First-principles data

P63mc BeO(0001)A on P2/c InNbO4(010) by r2SCAN+rVV10 with HSE06 band edges → hole barrier from BeO into InNbO4 -2.13 eV, electron barrier from InNbO4 into BeO 2.59 eV
Tl3Cs2Cl5 (C2/m) by HSE → theoretical smallest direct gap 3.73 eV, theoretical E_gap with SO coupling 3.57 eV, theoretical minimum direct band gap with spin-orbit coupling 3.57 eV
In2Cd2PtRhLi2 (P-4m2) by r²SCAN → CIELAB lightness L* 77, a* value 8, yellowness (b*) 9, chroma (C*ab) 13
YSi2 (10-11) [P6/mmm] on top of WO3 (001) [P4/nmm] by r2SCAN+rVV10 → minimum interfacial distance 1.66 angstrom, interfacial dipole shift -1.85 eV
ZrY2La (R3m) by r²SCAN → optical dielectric constant (real part, 633 nm) -6.5, ε2 at 633 nm 23
NiAl2O4 (Imma) by HSE → theoretical bandgap 4.03 eV [measured: NiAl2O4 (spinel, Fd-3m): optical gap = 3.34 eV (ceramic, 298 K, direct-transition plot, UV-Vis absorption)]
In2Pd2AgNi (P3m1) by r²SCAN → V/N 16.3 Å³/atom
MgCa2BaSi2O8 (P-3), nitrogen atom occupying an oxygen lattice site (NO), at (x, y, z) = (0.12, 0.35, 0.68), Wyckoff 6g by r2SCAN with HSE06 band edges → free-to-bound emission linewidth at room temperature (electron capture in charge state 0) 0.76 eV
AlAu3La2 (Pmm2) by r²SCAN → interband part of Im ε(ω) at a photon energy of 3 eV 6.7, interband part of Im ε(ω) at a photon energy of 5 eV 7.2
alpha-uranic oxide (P-3m1) by r²SCAN → density ρ 9.29 g/cm^3, energy relative to the most stable decomposition products 66 meV/atom, cohesive energy Ec 6.67 eV/atom [measured: density = 8.34 g/cm³ (UO3(I), hexagonal, calculated from X-ray cell, X-ray diffraction)]
CaV2O6 (C2/m) by the study of doping limits (r2SCAN, against HSE06's band edges) → p-type doping limit above the VBM 1.95 eV, n-type pinning energy below the CBM 0.71 eV
ScGaN2 (C2/m), (010) surface, 4.6 Å film by HSE12s (remark: doubtful: the cell's symmetry or starting geometry may have kept it from a lower structure) → theoretical bandgap 0.42 eV
Sn3Sc10Sb3 (P-62m) by r²SCAN → net magnetic moment μ 0.00 Bohr magnetons per atom
AlHfFe2 (Fm-3m) by r²SCAN → first-neighbor distance r(Fe–Al) 2.65 angstrom, first-neighbor distance r(Fe–Hf) 2.65 angstrom
ErCoSi (Pnma) by r²SCAN → C44 91.5 GPa, C55 66.3 GPa, C66 86.3 GPa
Zn6MgS6Se (R3m), at 0.5 GPa by LDA → theoretical direct band gap 1.635 eV
Bi2AuRhBa (P2_1/m) by r2SCAN+rVV10 → CIELAB lightness L* 75, a* value -1, yellowness (b*) 7, chroma (C*ab) 7
BiCoS (P213), neutral Bi vacancy, Bi-rich by r2SCAN+rVV10 → formation enthalpy 1.96 eV
P63/m Si3N4(10-10) on P63/mmc BN(0001) by r2SCAN+rVV10 → work of separation 0.58 J m⁻², minimum interfacial distance 1.99 angstrom, interfacial dipole shift 1.73 eV
NbCuO3 (C2/m) by r²SCAN → electron self-trapping energy 0.23 eV, electron polaron level below the CBM 0.53 eV
YNb3C3 (P-3m1) by r²SCAN → density ρ 6.96 g/cm^3, energy relative to the most stable decomposition products 83 meV/atom, cohesive energy Ec 7.16 eV/atom, total density of states (TDOS) at EF 0.49 per eV per atom
BaV3O8 (P21/m), (001) surface, ending in O over O and V by r2SCAN+U → vertical relaxation of surface oxygen (negative towards the centre of the slab) 0.05 angstrom
PtNi15Ge4 (P4/mmm) by r2SCAN + SOC → spin-only saturation magnetization μ₀M_s 0.22 T
Pd4AcH6 (P1) by r²SCAN → Ac 6d contribution to N(EF) in states per eV per Ac atom 0.24, Ac 5f contribution to N(EF) in states per eV per Ac atom 0.052, Pd 4d contribution to N(EF) in states per eV per Pd atom 0.13, H 1s contribution to N(EF) in states per eV per H atom 0.047